{"formula": "Cr3N2", "sg": "C2/m", "xc": "DFT-r2SCAN", "average volume per atom [Å^3/atom]": 9.7}
{"formula": "Ba₂Ca₂Bi₂Se", "sg": "#139", "case": "electrons in the conduction band", "xc": "r2SCAN with spin–orbit coupling", "remark": "The undoped crystal's own electrons and holes change the coefficient by 10 μV/K or more up to 10¹⁸ per cm³ at 600 K and up to 10¹⁹ at 900 K, and the second set's often at heavier doping and lower temperature too. Those values hang on the gap, and on giving electrons and holes the same relaxation time. r2SCAN usually makes a gap too narrow. HSE06 gives these bands a gap of 0.45 eV", "maximum power factor per unit relaxation time (PF/τ) for Seebeck magnitudes ≥ 100 μV/K at 900 K [×10¹⁰ W/(m K² s)]": 13}
{"formula": "a-Sc₀.₆Sr₀.₄O₀.₇₉N₀.₃₄ on top of 4H-SiC", "xc": "dielectric-dependent PBE0", "remark": "a learned potential made the glass", "calculated insulator band gap [eV]": 3.590}
{"formula": "Ra₃MnTa₂O₉", "sg": "#164", "xc": "r2SCAN+U", "effective hole mass parallel to the ab plane [m_0]": 1.7, "m*h,∥c [m_0]": 1.8}
{"formula": "Ba₅Ca₇", "sg": "#25", "xc": "DFT-r2SCAN", "mass density [g/cm3]": 2.54}
{"formula": "La₂AgS₄", "sg": "#14", "xc": "DFT-r2SCAN", "ratio of bulk modulus to shear modulus": 2.57, "longitudinal elastic wave velocity (vl) [km s⁻¹]": 4.39, "transverse sound velocity [km s⁻¹]": 2.22, "average acoustic velocity [km s⁻¹]": 2.49, "Debye temperature (ΘD) [K]": 260, "minimum phonon thermal conductivity [W/(m K)]": 0.60}
{"formula": "LaRh₂In₄", "sg": "#62", "xc": "DFT-r2SCAN", "average QTAIM charge of La [e]": 1.43, "average QTAIM charge of Rh [e]": -1.09, "average QTAIM charge of In [e]": 0.19}
{"formula": "Cr₄Rh₃Pt", "sg": "#51", "xc": "DFT-r2SCAN", "E_form [eV atom⁻¹]": -0.21}
{"formula": "Mg₃CdSn₂O₈", "sg": "#6", "xc": "DFT-PBEsol", "εs": 13.8}
{"formula": "SbSiTe₃", "sg": "#148", "xc": "DFT-r2SCAN", "average volume per atom [Å^3/atom]": 34.1}
{"formula": "Au₂MnSn", "sg": "#123", "xc": "DFT-r2SCAN", "unscreened Drude plasma energy [eV]": 6.18, "lowest principal unscreened plasma frequency [eV]": 5.62, "energy of the lowest-lying plasmon [eV]": 11.46, "plasmonic FOM (−Re ε/Im ε) at 633 nm": 0.62, "percentage of solar radiation absorbed by an opaque slab [%]": 30, "luminous transmittance of a 10 nm thick film [%]": 19}
{"formula": "γ-nitrogen", "case": "at a pressure of 3 GPa", "measured": "N2 (solid) at ambient pressure: refractive index 1.22 (at 488 nm, 60 K)", "xc": "HSE06+BSE", "binding energy of the first direct exciton [eV]": 4.653, "lowest optically allowed excitonic transition energy [eV]": 7.506, "refractive index at λ = 589 nm from the Bethe–Salpeter equation": 1.508}
{"formula": "PbZn2F6", "sg": "P-31m", "xc": "r2SCAN shifted to the HSE06 gap", "ordinary refractive index at 589 nm": 1.63, "refractive index along the c axis at 589 nm": 1.64}
{"formula": "Lu₄HfO₈", "sg": "#63", "xc": "DFT-r2SCAN", "compression modulus [GPa]": 137}
{"formula": "ordered ZnTe₀.₅S₀.₅", "sg": "#8", "xc": "DFT-r2SCAN", "compression modulus [GPa]": 61}
{"formula": "Zr₅Ti", "sg": "#189", "xc": "DFT-r2SCAN", "optical absorption per unit volume of a small spherical particle in water between 400 and 700 nm [μm²/μm³]": 12, "optical absorption per unit volume of a small spherical particle in water between 700 and 1350 nm [μm²/μm³]": 3.6}
{"formula": "CsAu₃Te₂", "sg": "#164", "xc": "r2SCAN+rVV10 shifted to the HSE06 gap", "long-wavelength index of refraction": 2.67, "optical permittivity ε_opt": 7.12, "real part of the complex refractive index at 589 nm": 2.98, "long-wavelength refractive-index anisotropy": 0.060, "refractive-index anisotropy at 589 nm": 0.095, "threshold energy for direct absorption of 1 per micrometer [eV]": 2.70}
{"formula": "Cs₂AgScI₆", "sg": "#225", "xc": "r2SCAN+rVV10", "occupied I 5p band centre relative to the VBM [eV]": -1.48}
{"formula": "Pt₅ZnTe", "sg": "#123", "xc": "DFT-r2SCAN", "resistivity–mean free path product along the worst axis [×10⁻¹⁶ Ω m²]": 51.3}
{"formula": "HfSe", "sg": "#187", "xc": "DFT-HSE06", "calculated energy gap including spin-orbit interaction [eV]": 0.00}
{"formula": "SrFeTeO₆", "sg": "#5", "xc": "DFT-r2SCAN", "calculated bandgap energy [eV]": 0.87}
{"formula": "ZrPt₂Cu", "sg": "#59", "xc": "DFT-r2SCAN", "N(EF) with SOC [per eV per atom]": 0.36, "SOC-corrected cohesive energy [eV atom⁻¹]": 5.82}
{"formula": "Ag₅In₂Ga₂", "sg": "#12", "xc": "DFT-r2SCAN", "Bader volume averaged over Ag sites [Å³]": 19.2, "Bader volume averaged over In sites [Å³]": 21.3, "Bader volume averaged over Ga sites [Å³]": 16.9}
{"formula": "AgPSe3F6", "sg": "C2/m", "case": "electrons", "xc": "HSE06 with spin–orbit coupling", "highest power factor normalised by the relaxation time at 300 K [×10¹⁰ W/(m K² s)]": 6.0, "highest power factor normalised by the relaxation time at 600 K [×10¹⁰ W/(m K² s)]": 8.5, "highest power factor normalised by the relaxation time at 900 K [×10¹⁰ W/(m K² s)]": 10}
{"formula": "GdRh₄B₄", "sg": "#137", "xc": "DFT-r2SCAN", "total magnetic moment per atom [μ_B/atom]": 0.00}
{"formula": "La3AlS", "sg": "Pm-3m", "xc": "DFT (LDA)", "compression modulus [GPa]": 60}
{"formula": "HfSnSi₂CGe₃", "sg": "#8", "xc": "MACE-MPA-0 (machine-learned potential)", "E_form [eV atom⁻¹]": 0.19}
{"formula": "TiCoCu2", "sg": "Pmmn", "case": "(010) surface", "xc": "DFT-r2SCAN", "surface energy [J/m²]": 1.99}
{"formula": "Ba₂PbO₃", "sg": "#2", "xc": "DFT-r2SCAN", "electron effective mass m* [m_0]": 1.00}
{"formula": "cubic C(110)/Ba₃As₁₄(010) heterostructure", "xc": "r2SCAN+rVV10 with HSE06 band edges", "valence-band edge of C above that of Ba₃As₁₄ [eV]": -0.30, "conduction-band edge of C above that of Ba₃As₁₄ [eV]": 3.24}
{"formula": "LaIn₃", "sg": "#139", "xc": "r2SCAN+SOC", "density of states N(E) averaged over approximately EF ± 0.2 eV [states/eV per atom]": 0.680, "average Fermi velocity [10⁵ m/s]": 5.864}
{"formula": "Nb₃MoC₄", "sg": "#221", "xc": "DFT-r2SCAN", "G-modulus [GPa]": 207, "E [GPa]": 511}